DFT results

Formula; Symmetry; Functional; Unit cell volume [Å³]; Number of formula units Z; Volume per atom [Å³]
Li2RaGeSe4; #121; MS0; 428.0; 2; 26.75